Calculated properties

HoAsSe (Pnma, No. 62) / DFT (r2SCAN) / unit-cell volume (Z = 4): 264.1 Å³
C7H4Br2S (P21/m, No. 11) / r2SCAN+D3(BJ) / unit cell volume: 389.7 Å³ / number of formula units Z: 2 / volume per atom: 13.92 Å³
alpha-quartz SiO2 (P3221, No. 154) / DFT-PBEsol / unit cell volume (9 atoms): 116.1 Å³
SrScAgTe3 (C2/m, No. 12) / WC / cell volume V: 701.1 Å³ / number of atoms in the cell: 24
AgHg3BiO6 (R-3c) / SevenNet-l3i5+D3(BJ) (machine-learned potential) / volume of the unit cell (hexagonal axes): 1079 Å³ / number of atoms in the cell: 66 / volume per atom: 16.35 Å³
FeIr2Ni4Ge (P4/mmm, No. 123) / MACE-MPA-0 (machine-learned potential) / unit cell volume: 98.90 Å³ / number of atoms in the cell: 8
CsCl-type CsBr / DFT (r2SCAN) / unit cell volume: 80.92 Å³ / number of formula units Z: 1
BaPtWO6 (P312, No. 149) / DFT (r2SCAN) / volume of the conventional unit cell (Z = 1): 138.4 Å³
Mg2Zn2CdS2Te3 (Cm, No. 8) / DFT (r2SCAN) / unit cell volume: 552.4 Å³ / number of atoms in the cell: 20 / volume per atom: 27.62 Å³
LiBa2CuSb2 (P-6m2) / DFT-PBEsol / unit cell volume (Z = 1): 176.0 Å³
Bi3SbO2S4 (Cm, No. 8) / DFT-PBEsol / unit cell volume (Z = 2): 440.9 Å³
FePt (Pm-3m, No. 221) / DFT-PBEsol (remark: not the ground state) / volume of the unit cell (Z = 1): 27.51 Å³
CaC2-III / hybrid DFT (HSE06) / unit cell volume: 194.7 Å³ / number of formula units Z: 4 / volume per atom: 16.23 Å³
Ta2CoAl3 (R-3m) / DFT (r2SCAN) / cell volume (hexagonal axes, Z = 3): 263.3 Å³
PbZn2SiN4 (Pmn21, No. 31) / hybrid DFT (HSE06) / conventional cell volume (16 atoms): 194.9 Å³ / volume per atom: 12.18 Å³
Hf2MoAu (Fm-3m, No. 225) / MS2 / unit cell volume: 291.1 Å³ / number of atoms in the cell: 16
AgPdF6 (P-1, No. 2) / r2SCAN+rVV10 / cell volume V (Z = 1): 102.4 Å³
LuGa3O6 (Pca21, No. 29) / DFT (r2SCAN) / unit-cell volume: 896.0 Å³ / number of atoms in the cell: 80 / volume per atom: 11.20 Å³
BeCdSi2P4 (I-4, No. 82) / DFT (r2SCAN) / volume of the conventional unit cell (16 atoms): 302.4 Å³ / volume per atom: 18.90 Å³
Ba6PbO8 (Fm-3m) / DFT (r2SCAN) / unit cell volume: 1280 Å³ / number of atoms in the cell: 60 / volume per atom: 21.34 Å³
CsK2LaI6 (R3, No. 146) / DFT (LDA) / unit cell volume (hexagonal axes, Z = 3): 1403 Å³
K3AuGe4 (Pmmn) / DFT (r2SCAN) / cell volume V: 484.8 Å³ / number of formula units Z: 2
CuFeO(PO4) (Pnma, No. 62) / r2SCAN+U / unit cell volume (32 atoms): 348.2 Å³
InV4NiSe8 (F-43m, No. 216) / vdW-DF2 (remark: doubtful) / volume of the unit cell: 1303 Å³ / number of atoms in the cell: 56